PBE run on indium aluminum gallium antimonide (InAlGaSb3) (space group Cm) finished: unit-cell volume (Z = 4) = 771.8 Å³
r²SCAN run on ZrPdZnIn intermetallic (space group F-43m) finished: unit-cell volume (Z = 4) = 284.2 Å³
PBE run on magnesium tin arsenide (MgSnAs2) (space group R3m) finished: unit-cell volume (hexagonal axes, Z = 3) = 342.9 Å³, volume per atom = 28.58 Å³
r²SCAN run on Cu2PdZn4 intermetallic (space group I4/mmm) finished: unit-cell volume = 202.1 Å³, number of formula units Z = 2
LDA run on palladium(II) sulfide (space group P63/mmc) finished: unit-cell volume (4 atoms) = 61.63 Å³
r2SCAN+rVV10 run on Ge2Bi2Te5 (space group R3m) finished: unit-cell volume (hexagonal axes) = 854.9 Å³, number of atoms in the cell = 27, volume per atom = 31.66 Å³
PBE run on KRu2Si2 (space group I4/mmm) finished: unit-cell volume = 212.2 Å³, number of formula units Z = 2
SOGGA run on indium aluminum antimonide (In2AlSb3) (space group Cm) finished: unit-cell volume = 777.9 Å³, number of formula units Z = 4
r2SCAN+D4 run on TiZnH2Se4 (space group P-1) finished: unit-cell volume = 342.4 Å³, number of atoms in the cell = 16
r²SCAN run on silver aluminum oxide (space group I-42d) finished: unit-cell volume = 202.4 Å³, number of atoms in the cell = 16, volume per atom = 12.65 Å³
PET-OMAD-S (machine-learned potential) run on hafnium zirconium tantalum silicide (HfZrTa2Si2) (space group I4mm) finished: unit-cell volume = 211.2 Å³, number of formula units Z = 2, volume per atom = 17.60 Å³
r²SCAN run on La3CuZn2 intermetallic (space group P4/mmm) finished: unit-cell volume = 154.4 Å³, number of atoms in the cell = 6
r2SCAN+rVV10 run on low-temperature phase manganese bismuth finished: unit-cell volume (4 atoms) = 95.12 Å³
r²SCAN run on FeBe5 (space group F-43m) finished: unit-cell volume (24 atoms) = 201.6 Å³
r²SCAN run on Na2Al2S3Te (space group C2) finished: unit-cell volume (16 atoms) = 398.9 Å³
HSE06 run on MoPt2Al intermetallic (space group P4/mmm) finished: unit-cell volume = 58.23 Å³, number of formula units Z = 1
PBE0 run on Ga2CuAgTe2S2 (space group C2) finished: unit-cell volume = 387.0 Å³, number of formula units Z = 2
PBEsol+D3(BJ) run on ordered In0.75Ga0.25P (space group P-43m) finished: unit-cell volume (8 atoms) = 190.2 Å³
PBEsol run on lanthanum yttrium aluminum selenide (LaYAl2Se6) (space group R32) finished: unit-cell volume (hexagonal axes, 30 atoms) = 684.1 Å³
LDA run on Sn3CdZnSe5 (space group Cm) finished: unit-cell volume = 477.3 Å³, number of formula units Z = 2
r²SCAN run on calcium tin germanide (Ca6Sn2Ge) (space group P-62m) finished: unit-cell volume = 277.1 Å³, number of atoms in the cell = 9
HSE06 run on cesium gold iodide (Cs2AuI) (space group R-3m) finished: unit-cell volume (hexagonal axes, 12 atoms) = 672.9 Å³
AM05 run on wurtzite InSb (space group P63mc) finished: unit-cell volume = 141.6 Å³, number of atoms in the cell = 4
PBEsol run on BaP (space group Immm) finished: unit-cell volume = 269.9 Å³, number of formula units Z = 4
HSE06 run on Ag2KSbSe4 (space group I-42m) finished: unit-cell volume (16 atoms) = 476.1 Å³
PBE run on Mn6Cs5Sb4As2 (space group I4/mmm) finished: unit-cell volume = 1267 Å³, number of formula units Z = 2
r²SCAN run on BaAg6As2 (space group P4/mmm) finished: unit-cell volume (Z = 1) = 189.1 Å³
r²SCAN run on platinum boride (Pt2B) (space group P-3m1) finished: unit-cell volume = 39.51 Å³, number of atoms in the cell = 3, volume per atom = 13.17 Å³
r2SCANh run on SrMg7Al16Ge8N32 (space group I-42m) finished: unit-cell volume (128 atoms) = 1428 Å³
GFN1-xTB (tight binding) run on indium gallium phosphide (InGaP2) (space group P3m1) finished: unit-cell volume = 96.45 Å³, number of formula units Z = 1, volume per atom = 24.11 Å³
PBE+D3(BJ) run on ordered Mg0.5Zn0.5Cl2 (space group C2/m) finished: unit-cell volume = 259.6 Å³, number of atoms in the cell = 12
r2SCAN+rVV10 run on La6RhCl11 (space group C2/m) finished: unit-cell volume (36 atoms) = 999.0 Å³